DFT results

| Crystal | Symmetry | Functional | Result |
|---|---|---|---|
| cubic Na3SbSe4 | - | HSE06 | volume of the conventional unit cell 425.6 Å³; number of atoms in the cell 16; volume per atom 26.60 Å³ |
| tetragonal Ag2CdGeTe4 | I-42m | PBEsol | conventional cell volume (16 atoms) 499.9 Å³ |
| antiperovskite Fe4N | - | MS-B86bl | unit-cell volume 54.49 Å³; number of formula units Z 1 |
| triclinic PtNi2Te3Se2S | P1 | r2SCAN+rVV10 | volume of the unit cell (Z = 1) 184.8 Å³ |
| monoclinic Sr2ScRuO6 | C2/m | r²SCAN | volume of the unit cell (20 atoms) 253.0 Å³ |
| tetragonal Sn7Si | I-42m | PET-OMAD-S (machine-learned potential) | unit cell volume 407.5 Å³; number of formula units Z 2; volume per atom 25.47 Å³ |
| tetragonal Mg5OSe4 | I-4m2 | r2SCAN+D3(BJ) | unit cell volume (20 atoms) 433.2 Å³ |
| orthorhombic CoBe2Al4 | Cmcm | r²SCAN | unit cell volume (Z = 4) 355.9 Å³ |